Within r2SCAN, CePu2PN5 (space group I4/mcm, #140) is found to have an E_hull of 0.0 meV/atom, an atomization energy per atom of 5.66 eV/atom, a DOS at the Fermi level of 0.49 per eV per atom, a bare linear specific-heat coefficient γb of 10.44 mJ/(mol K²), a crystallographic density Dx of 10.4 g cm⁻³ and a SOC-corrected formation energy of -1.451 eV/atom.